Simulation summary

r2SCAN+U predicts that K4CdPu3O12 (space group Im-3m) has a site moments (Pu) of 1.99 μB.